DFT results

PBE gives NiFeN in P4/mmm, tetragonal a unit cell volume of 28.89 Å³, a number of atoms in the cell of 3 and a volume per atom of 9.630 Å³.
r2SCAN predicts that Pd3Al2 in I4/mmm has a unit cell volume (Z = 2) of 143.0 Å³ and a volume per atom of 14.30 Å³.
PBEsol predicts that Ni$_{2}$Ga$_{2}$Ge in C2/m, monoclinic has a unit cell volume (Z = 2) of 136.4 Å³.
MACE-MPA-0+D3(BJ) (machine-learned potential) gives WSTe in R3m, rhombohedral a unit cell volume (hexagonal axes) of 191.1 Å³ and a number of atoms in the cell of 9.
r2SCAN+D3(BJ) gives CdCl2-type cadmium bromide in R$\bar{3}$m, rhombohedral a unit cell volume (hexagonal axes) of 260.4 Å³ and a number of atoms in the cell of 9.
PBEsol predicts that RuZn$_{4}$Cd$_{2}$ in I4/mmm, tetragonal has a unit cell volume of 231.5 Å³ and a number of formula units Z of 2.
PET-OMat-S (machine-learned potential) predicts that La$_{2}$Hg$_{6}$SiGe in Amm2, orthorhombic has a unit cell volume (20 atoms) of 498.3 Å³.
r2SCAN gives NdGa$_{3}$ in Pm$\bar{3}$m, cubic a unit cell volume of 81.11 Å³ and a number of atoms in the cell of 4.
r2SCAN+D4 gives Zn4Cd4S4Se3Te in Pm a unit cell volume (16 atoms) of 389.7 Å³.
HISS predicts that Ga$_{4}$P$_{2}$BiSb in P$\bar{4}$m2, tetragonal has a unit cell volume of 195.8 Å³ and a number of atoms in the cell of 8.
r2SCAN+U gives Ca$_{4}$Cu$_{2}$O$_{7}$ in P2$_{1}$/c, monoclinic a unit cell volume of 315.4 Å³, a number of atoms in the cell of 26 and a volume per atom of 12.13 Å³.
SevenNet-0 (machine-learned potential) gives Pt$_{8}$Ga$_{2}$Te in P4/mmm, tetragonal a unit cell volume (11 atoms) of 184.2 Å³.
PBEsol gives Ga$_{5}$Al$_{2}$SbAs$_{6}$ in R3m, rhombohedral a unit cell volume (hexagonal axes, Z = 3) of 988.5 Å³ and a volume per atom of 23.54 Å³.
PBE gives BaPbSn$_{2}$O$_{6}$ in Fm$\bar{3}$m, cubic a unit cell volume (Z = 4) of 574.8 Å³.
PBEsol gives CdInGaGeN$_{4}$ in I$\bar{4}$, tetragonal a unit cell volume (Z = 2) of 210.3 Å³ and a volume per atom of 13.14 Å³.
vdW-DF3-opt1 gives HfIrPtAu in Pmmm, orthorhombic a unit cell volume of 64.73 Å³, a number of atoms in the cell of 4 and a volume per atom of 16.18 Å³.